Simulation summary

Crystal, Space group, Case, Theory, Remark, Result
(1 0 0)-oriented Dy₂Mo₂O₇ surface, "I4₁/a, #88", "outermost layer a half layer of O, subsurface a half layer of DyMo, a half layer of O and DyMoO₃, from the bulk band edges", r2SCAN+U, 4f levels left out, surface ionisation energy 4.23 eV
Lu₂Cu(SO₄)₂(TeO₃)₂, "P1̄, #2", -, r2SCAN+U, -, size of the Cu NMR quadrupolar coupling CQ 98.3 MHz; position of the highest-frequency peak in the copper NQR spectrum 49.3 MHz; Vzz at the Te nucleus -49.6 ×10²¹ V/m²; asymmetry parameter η of the Te EFG tensor 0.13; Vzz at the S nucleus -1.64 ×10²¹ V/m²; asymmetry parameter η of the S EFG tensor 0.18
Cd2Hg4Se3S3, P1, -1% biaxial strain in the (010) plane, hybrid DFT (HSE06), -, volume 27.3 Å³/atom
Y4ZrN5, I4/m, -, r2SCAN+rVV10, -, ΔHf -2.04 eV atom⁻¹
NaCu₃O₂, "Ibam, #72", "temperature: 900, bands: hse06, carriers: electrons, doping: 19", "strained cells' levels (r2SCAN, without spin-orbit coupling)", -, conduction-band deformation potential 3.4 eV
stannite-type Cu₂FeSnSe₄, -, -, DFT (r2SCAN), -, basal-plane hole effective mass 0.70 m_e; mh* (∥ c) 1.7 m_e
Y₂GeO₅ (201̄) [C2/c] covered by ScGe (111) [Cmcm], -, -, r2SCAN+rVV10 with HSE06 band edges, this method failed a lab check: a barrier's change between two metals on one substrate, n-type Schottky barrier 1.27 eV; p-type Schottky barrier 4.60 eV
Heusler Pd2HfAl, Fm-3m, "(111) surface, ending in Al over Pd and, on the other side, ending in Pd over Hf", DFT (r2SCAN), -, γ_avg 1.86 J/m²; mean tensile surface stress τ (in-plane average) 0.1 N/m
Pt₄Cu₃, "R3, #146", -, DFT (r2SCAN), -, free-carrier plasma frequency 2.90 eV; Fermi velocity vF (rms) 2.29 ×10⁵ m/s; ρ0 × λ 15.1 ×10⁻¹⁶ Ω m²; minimum unscreened plasma frequency 2.61 eV; maximum Drude plasma frequency 3.41 eV; product of resistivity and electron mean free path along the most favourable axis 12.0 ×10⁻¹⁶ Ω m²
Sr₄GaSn₃, "Pmm2, #25", -, r2SCAN+rVV10, -, ΔHf -0.76 eV atom⁻¹
YAsP4, P21/m, -, DFT (r2SCAN), -, avg. Bader vol. (Y) 16.0 Å^3; avg. Bader vol. (As) 25.5 Å^3; avg. Bader vol. (P) 21.3 Å^3
Sc₂MnGa₃, "P6₃/mmc, #194", -, r2SCAN + spin-orbit coupling, -, magnetocrystalline anisotropy constant 0.17 MJ/m³; magnetocrystalline energy 0.11 meV per magnetic atom; μ₀H_K 1.7 T; magnetic hardness parameter 1.87; upper limit of the energy product 12 kJ/m³; spin-only magnetisation 0.24 T
Pt₆GaSi, "I4̄2m, #121", -, DFT (r2SCAN), -, Vzz at the Ga nucleus -5.44 ×10²¹ V/m²; asymmetry parameter η of the Ga EFG tensor 0.00; size of the Ga NMR quadrupolar coupling CQ 22.5 MHz; position of the highest-frequency peak in the gallium NQR spectrum 11.2 MHz; Vzz at the Si nucleus -3.36 ×10²¹ V/m²; asymmetry parameter η of the Si EFG tensor 0.00
V₄GaGeC₂, "P6̄m2, #187", -, r2SCAN+SOC, -, density of states within about 0.2 eV of the Fermi energy 0.502 states/eV per atom
Ti₂Ga₃/3C-SiC (110), -, -, DFT (r2SCAN), -, interfacial energy γ 2.28 J/m²
orthorhombic LaInO₃, "Pnma, #62", Mg_La, r2SCAN with HSE06 band edges, -, "ZPL (e⁻ capture at q = 0) 3.54 eV; relaxation energy E_rel (electron capture, initial charge 0) 1.21 eV; mean phonon energy ħω for electron capture at q = 0 46 meV; lower limit on the Huang–Rhys factor for electron capture by a center of charge 0 26.1; classical CC-diagram barrier to nonradiative electron trapping by a defect of charge 0 1.12 eV; emission maximum assuming radiative electron capture by a center of charge 0 2.33 eV"